Simulation summary

formula; symmetry; theory; remark; thermopower S (undoped, T = 300 K) [μV/K]; thermopower S (undoped, T = 600 K) [μV/K]; thermopower S (undoped, T = 900 K) [μV/K]
PbNb3S6; P63/mcm; r²SCAN + spin-orbit coupling; The undoped crystal's own electrons and holes change the coefficient by 10 μV/K or more up to 10²¹ per cm³ at 300 K, up to 10²¹ at 600 K and up to 10²¹ at 900 K, and the second set's often at heavier doping and lower temperature too. Those values hang on the overlap, and on giving electrons and holes the same relaxation time. r2SCAN can close a real gap. HSE06 gives these bands no gap; 15; 29; 41